At the GGA-PBE level, orthorhombic MnP (remark: other calculations of this phase find no net moment) shows a total magnetic moment per formula unit of 1.39 μB. At the r²SCAN level, MnGe in P2_13, no. 198 shows a total magnetic moment per formula unit of 0.00 μB. According to r²SCAN, ScNi4B2 in C2/c has a total magnetic moment per formula unit of 0.00 μB. According to HSE, C15 LaPt2 in Fd-3m has a total magnetic moment per formula unit of 0.00 μB. At the r²SCAN level, β′-RuNb shows a total magnetic moment per formula unit of 0.4 μB. At the GGA-PBE level, Ga9NiMg3Si5 in P-62m, no. 189 shows a total magnetic moment per formula unit of 0.00 μB. At the r²SCAN level, Lu2Ni2Ge in Immm shows a total magnetic moment per formula unit of 0.00 μB. At the HSE level, Tl4SiS4 in P2_1/c, no. 14 shows a total magnetic moment per formula unit of 0.00 μB. According to r2SCAN+rVV10, SnLi2Se3 in Cc, no. 9 has a total magnetic moment per formula unit of 0.00 μB. According to HSEsol, Cr2AlNbSe6 in R3 (remark: another spin order may be lower) has a total magnetic moment per formula unit of 4.00 μB. According to r²SCAN, IrMgLi2O4 in P2/m, no. 10 has a total magnetic moment per formula unit of 1.00 μB. According to r²SCAN, Au3Cu in I-43m, no. 217 has a total magnetic moment per formula unit of 0.00 μB. At the HSE level, Tm2LiAsS2 in P6_3/mmc, no. 194 (remark: 4f moments left out) shows a total magnetic moment per formula unit of 0.00 μB. According to BEEF-vdW, AuBe5-type Ni5Zr has a total magnetic moment per formula unit of 0.69 μB. According to DFT-LDA, CrCl2 in Pnn2 has a total magnetic moment per formula unit of 0.00 μB. According to r²SCAN, Al2Zn3 in R-3m, no. 166 has a total magnetic moment per formula unit of 0.00 μB.